Simulation summary

At the PET-OMat-S (machine-learned potential) level, SrAg5 in F-43m (at 0.5 GPa) (remark: without LO-TO splitting) shows a highest Γ-point phonon frequency of 206 cm-1. According to r2SCAN, orthorhombic MgZrN2 in Pnma, #62 (remark: without LO-TO splitting) has a highest Γ-point phonon frequency of 735 cm-1. At the MACE-MPA-0 (machine-learned potential) level, hexagonal Hf2Zr2Al3 in P6/mmm, #191 (remark: without LO-TO splitting) shows a highest Γ-point phonon frequency of 299 cm-1. At the LDA level, orthorhombic CsRbO2 in Imm2, #44 (remark: without LO-TO splitting) shows a highest Γ-point phonon frequency of 856 cm-1. According to PBEsol, Mg2CdHg4S7 in R3m (+0.5% biaxial strain in the (0001) plane) (remark: without LO-TO splitting) has a highest Γ-point phonon frequency of 368 cm-1. According to PBEsol, Ti2Nb in Cmcm (remark: without LO-TO splitting) has a highest Γ-point phonon frequency of 244 cm-1. At the r2SCAN level, monoclinic Ag2P3 in C2/m, #12 (remark: without LO-TO splitting) shows a highest Γ-point phonon frequency of 468 cm-1. According to SevenNet-l3i5 (machine-learned potential), tetragonal IrCoSi in P4/nmm, #129 (remark: without LO-TO splitting) has a highest Γ-point phonon frequency of 454 cm-1. At the PBEsol level, Hf3ZrO8 in P-43m (remark: without LO-TO splitting) shows a highest Γ-point phonon frequency of 720 cm-1. According to MACE-MPA-0 (machine-learned potential), monoclinic La6SbBi5 in C2/m, #12 (remark: without LO-TO splitting) has a highest Γ-point phonon frequency of 131 cm-1. At the PBEsol level, tetragonal BeCu2Cl4 in I-42m, #121 (remark: without LO-TO splitting) shows a highest Γ-point phonon frequency of 538 cm-1. At the SevenNet-0 (machine-learned potential) level, trigonal VRu2MoN4 in P-3m1, #164 (remark: without LO-TO splitting) shows a highest Γ-point phonon frequency of 640 cm-1. At the r²SCAN+U level, monoclinic SrCoTeO5 in C2/c, #15 (remark: without LO-TO splitting) shows a highest Γ-point phonon frequency of 784 cm-1. At the PBEsol level, delta-Al3Ni2 in P-3m1, #164 (-2% [11-20] uniaxial strain) (remark: without LO-TO splitting) shows a highest Γ-point phonon frequency of 388 cm-1. At the r2SCAN level, cubic HfOsCoGa in F-43m, #216 (remark: without LO-TO splitting) shows a highest Γ-point phonon frequency of 215 cm-1. At the r²SCAN+U level, LaMn2O5 in Pbam (remark: without LO-TO splitting) shows a highest Γ-point phonon frequency of 670 cm-1. According to PBEsol, tetragonal WNi3Cu2 in P4/mmm, #123 (remark: without LO-TO splitting) has a highest Γ-point phonon frequency of 282 cm-1. At the PET-MAD-S 1.6 (machine-learned potential) level, monoclinic In3GaP3As in Cm, #8 (+2.4% biaxial strain in (001), no Poisson relaxation) (remark: without LO-TO splitting) shows a highest Γ-point phonon frequency of 321 cm-1. At the HSE06 level, Li7In in P-1 (remark: without LO-TO splitting) shows a highest Γ-point phonon frequency of 348 cm-1. According to PBEsol, trigonal In3Al3NP5 in P3m1, #156 (+1.5% [1-100] uniaxial strain, lateral dimensions fixed) (remark: without LO-TO splitting) has a highest Γ-point phonon frequency of 506 cm-1. At the LDA level, rhombohedral BiSbSe3 in R3m, #160 (at 3 GPa) (remark: without LO-TO splitting) shows a highest Γ-point phonon frequency of 203 cm-1. According to rVV10, H2AlBr5 in P1 (remark: without LO-TO splitting) has a highest Γ-point phonon frequency of 2253 cm-1. According to SevenNet-l3i5 (machine-learned potential), tetragonal Co4PdSi5 in P4/m, #83 (remark: without LO-TO splitting) has a highest Γ-point phonon frequency of 418 cm-1. According to r²SCAN+D3(BJ), In2BiSbS2 in Cm (-3% uniaxial strain along [010], other dimensions held) (remark: without LO-TO splitting) has a highest Γ-point phonon frequency of 282 cm-1.